Calculated properties

[r2SCAN] Li₂CaZn₂As₂ (R-3m, no. 166): cell volume V (hexagonal axes, Z = 3) = 370.0 Å³, volume per atom = 17.62 Å³